Crystal  Space group  Theory  Strongest Raman line [cm-1]  Mean electronic permittivity  expt.
monoclinic Dy2O3  C2/m  r2SCAN  279  4.09  Dy2O3 (phase not stated): electronic permittivity 3.42 (optical-region permittivity, evaporated thin film, amorphous or polycrystalline)